Formula & Symmetry & Method & Calculated band gap Eg [eV] & experiment \\
\hline
rhombohedral B₃Ba₄LiN₆ & R3m, no. 160 & hybrid DFT (HSE06) & 3.23 & - \\
rhombohedral indium monoselenide & - & rev-vdW-DF2 & 0.16 & band gap = 1.32 eV (rhombohedral, indirect) \\
wolframite-type indium tantalate & - & DD-r2SCANH with spin-orbit coupling & 6.24 & - \\
trigonal potassium hexafluorobismuthate & P3̄1c, no. 163 & hybrid DFT (HSE06) & 5.56 & - \\